Computed values

PrOBr (praseodymium oxide bromide) (space group P4/nmm)
functional: DFT (r2SCAN)
cell volume V (6 atoms): 129.7 Å³

antifluorite dimagnesium germanide (space group Fm-3m)
functional: PET-MAD-S 1.6 (machine-learned potential)
cell volume V: 258.1 Å³
number of atoms in the cell: 12